At the DFT (PBEsol) level, Zr3SiS [Cmcm] shows a unit cell volume (20 atoms) of 376.1 Å³. According to DFT (PBEsol), Cu2Ge [P-62m] has a unit cell volume of 116.5 Å³ and a number of formula units Z of 3. At the DFT (LDA) level, Al2Au3Ta [P4/mmm] shows a unit cell volume of 95.55 Å³ and a number of formula units Z of 1. According to r²SCAN+rVV10, CaKSb [P63/mmc] has a unit cell volume (Z = 2) of 188.5 Å³.